r2SCAN predicts that GaY2Ag [Fm-3m] has a lowest zone-center optical phonon frequency (negative if imaginary) of 77.05 cm^-1, an isotropically averaged linear thermal expansion coefficient (TEC) at 300 K of 11.75 ×10⁻⁶ K⁻¹, a Grüneisen γ(300 K) of 1.465, a heat capacity Cp at 300 K of 100.28 J/(mol K) and a 298.15 K entropy of 177.16 J/(mol K).
PET-OMAD-S (machine-learned potential) gives In2GaN3 [P-3m1] a lowest zone-center optical phonon frequency (negative if imaginary) of 107.5 cm^-1, an isotropically averaged linear thermal expansion coefficient (TEC) at 300 K of 14.71 ×10⁻⁶ K⁻¹, a basal-plane linear expansion coefficient α⊥ at 300 K of 15.32 ×10⁻⁶ K⁻¹, an αc at 300 K of 13.48 ×10⁻⁶ K⁻¹, a Grüneisen γ(300 K) of 2.623 and a heat capacity Cp at 300 K of 131.40 J/(mol K).
PBEsol gives Ti4CN3 [Cmmm] a lowest zone-center optical phonon frequency (negative if imaginary) of 187.6 cm^-1, an isotropically averaged linear thermal expansion coefficient (TEC) at 300 K of 6.293 ×10⁻⁶ K⁻¹, a Grüneisen γ(300 K) of 1.752, a heat capacity Cp at 300 K of 144.96 J/(mol K) and a 298.15 K entropy of 109.04 J/(mol K).
PBEsol gives GaAlPSb [Pmm2] a lowest zone-center optical phonon frequency (negative if imaginary) of 71.74 cm^-1, an isotropically averaged linear thermal expansion coefficient (TEC) at 300 K of 4.583 ×10⁻⁶ K⁻¹, a Grüneisen γ(300 K) of 0.592, a heat capacity Cp at 300 K of 90.00 J/(mol K) and a 298.15 K entropy of 121.20 J/(mol K).
PBEsol predicts that CuHg2BS4 [I-4] has a lowest zone-center optical phonon frequency (negative if imaginary) of 34.51 cm^-1, an isotropically averaged linear thermal expansion coefficient (TEC) at 300 K of 7.566 ×10⁻⁶ K⁻¹, a Grüneisen γ(300 K) of 0.995, a heat capacity Cp at 300 K of 174.16 J/(mol K) and a 298.15 K entropy of 257.20 J/(mol K).
r2SCAN predicts that NbAl [Cmmm] has a lowest zone-center optical phonon frequency (negative if imaginary) of 186.5 cm^-1, an isotropically averaged linear thermal expansion coefficient (TEC) at 300 K of 7.419 ×10⁻⁶ K⁻¹, a Grüneisen γ(300 K) of 1.513, a heat capacity Cp at 300 K of 45.92 J/(mol K) and a 298.15 K entropy of 51.90 J/(mol K).
r2SCAN gives Pt2Si [Fm-3m] a lowest zone-center optical phonon frequency (negative if imaginary) of 162.6 cm^-1, an isotropically averaged linear thermal expansion coefficient (TEC) at 300 K of 8.088 ×10⁻⁶ K⁻¹, a Grüneisen γ(300 K) of 2.259, a heat capacity Cp at 300 K of 70.68 J/(mol K) and a 298.15 K entropy of 98.28 J/(mol K).
PET-OMAD-S (machine-learned potential) predicts that cotunnite-type SrH2 [Pnma] has a lowest zone-center optical phonon frequency (negative if imaginary) of 78.39 cm^-1, an isotropically averaged linear thermal expansion coefficient (TEC) at 300 K of 18.24 ×10⁻⁶ K⁻¹, a Grüneisen γ(300 K) of 1.280, a heat capacity Cp at 300 K of 42.93 J/(mol K) and a 298.15 K entropy of 47.91 J/(mol K). Experimentally, it has a heat capacity of 9.61 cal/(mol K) (298.15 K) and a standard entropy of 11.9 cal/(mol K) (298.15 K).